At the r2SCAN and HSE06 level, CuZnV2O7 [C2] (remark: signs depend on the cell's orientation) shows a piezoelectric strain coefficient (d34) of -2.8 pC/N and a piezoelectric strain coefficient (d36) of -0.9 pC/N.